Computed values

formula & space group & functional & result \\
\hline
Ba2 Na10 O7 & Cm & DFT-r2SCAN & unit-cell volume (38 atoms) 627.0 Å³ \\
Mg1 O6 Zn5 & P-4m2 & PET-OMAD-S (machine-learned potential) & unit-cell volume 141.8 Å³; number of atoms in the cell 12 \\
CuAu-ordered AlInAs2 & - & DFT-PBE & unit-cell volume (4 atoms) 106.3 Å³; volume per atom 26.57 Å³ \\
Ta3ZrTi2N6 & P4/mmm & DFT-PBEsol & unit-cell volume (Z = 1) 124.0 Å³; volume per atom 10.33 Å³ \\
Cu1 Hf4 Pd1 & P4/mmm & DFT-PBEsol & unit-cell volume 110.8 Å³; number of atoms in the cell 6 \\
α-ZrNI & - & r2SCAN+rVV10 & unit-cell volume (Z = 2) 145.6 Å³ \\
Ca2AuAsO6 & C2/m & DFT-HSE06 & unit-cell volume 243.9 Å³; number of atoms in the cell 20 \\
LiAcSb2 & P4/nmm & DFT-r2SCAN & unit-cell volume (8 atoms) 231.1 Å³; volume per atom 28.89 Å³ \\
P1 Ru1 Y1 & P-62m & DFT-PBEsol & unit-cell volume 148.3 Å³; number of atoms in the cell 9 \\
Mg2 S5 Se3 Ta4 & Pm & DFT-r2SCAN & unit-cell volume (14 atoms) 265.5 Å³ \\
Ba1 F6 Zr1 & R-3 & DFT-r2SCAN & unit-cell volume (hexagonal axes) 357.1 Å³; number of atoms in the cell 24 \\
Al1 As2 B3 P2 & Cmm2 & DFT-HSE06 & unit-cell volume (16 atoms) 236.1 Å³ \\